## B2 VRu
BEEF-vdW results
unit cell volume: 27.28 Å³
number of atoms in the cell: 2

## LiSmSe2 (P3m1)
r2SCAN+rVV10 results
unit cell volume: 104.7 Å³
number of atoms in the cell: 4
volume per atom: 26.18 Å³

## AlWO4 (C2/m, No. 12)
r2SCAN results
unit cell volume (24 atoms): 277.9 Å³

## In2PBi (I-42d, No. 122)
B3LYP results
unit cell volume (16 atoms): 527.3 Å³

## TiMnFeBe (F-43m, No. 216)
r2SCAN results
unit cell volume: 185.9 Å³
number of formula units Z: 4

## ZrSeTe (Cm, No. 8)
rVV10 results
unit cell volume: 696.5 Å³
number of formula units Z: 8

## Nb2AuC (P6_3/mmc, No. 194)
r2SCAN results
unit cell volume: 119.8 Å³
number of atoms in the cell: 8

## BaNi7Co6O18 (P-1)
r2SCAN+U results
unit cell volume: 313.6 Å³
number of atoms in the cell: 32